Calculations on WTi$_2$ (I4/mmm, tetragonal) with DFT-PBEsol yield a formation energy of 0.0 eV atom⁻¹.

Calculations on BaVO$_6$P (P2$_1$/c, monoclinic) with DFT (r2SCAN) yield an electronic part of the relative permittivity (ε$_{el}$) of 3.45, an ε$_{ion}$ of 8.74, an optical index n of 1.86, an optical birefringence of 0.103, a below-gap reflectance of 0.090 and an α$_{el}$ of 13.3 Å³ per formula unit.

With DFT (r2SCAN), we obtain for OsAgSr$_2$O$_6$ (P$\bar{1}$, triclinic) a DOS at E$_F$ with SOC of 0.35 per eV per atom.

With DFT-PBEsol, we obtain for ZrYF$_6$ (Fm$\bar{3}$m, cubic) a lowest optical phonon frequency at Γ (imaginary shown as negative) of 59.26 cm^-1.

With DFT (r2SCAN), we obtain for Ba3Pb2(BO3)3Br (C2221) a bulk elastic modulus of 52 GPa.

Calculations on the InGaP$_2$(110)/Au interface with DFT (r2SCAN) yield an interfacial energy γ of 0.480 J/m².

Calculations on Ti$_{16}$Ge$_5$N$_{12}$ (R3m, rhombohedral) with DFT (r2SCAN) yield a net magnetization of 0.0 μ_B/atom.

With DFT (r2SCAN), we obtain for H$_{i}$ in aragonite-type samarium borate (remark: 4f moments left out) an E$_{bind}$ (single H interstitial) of -2.80 eV, a relaxation volume Ω$_{rel}$ of an interstitial hydrogen atom of 4.1 Å³ and a change in total magnetic moment of the cell on adding one H atom of 1 μB.